| Crystal | Space group | Case | Method | Average lattice thermal conductivity at 300 K (r2SCAN) [W/m·K] | Minimum over directions of the lattice thermal conductivity κ_l at 300 K from r2SCAN Boltzmann transport [W/m·K] | Ratio of κ_L in the most conductive direction to that in the least conductive at 300 K (Boltzmann transport, r²SCAN) | r2SCAN Boltzmann-equation mean phonon linewidth relative to frequency at 300 K [%] | Fraction of the phonon thermal conductivity carried by interband tunneling at 300 K (r2SCAN BTE) [%] |
|---|---|---|---|---|---|---|---|---|
| NaSi2P3 | Cmc21 | temperature: 300 | Boltzmann equation in r²SCAN | 4.79 | 4.12 | 1.33 | 2.35 | 6.09 |
| ReGaSi | P4/nmm | temperature: 300 | Boltzmann equation in r²SCAN | 15.0 | 10.89 | 1.57 | 0.67 | 0.91 |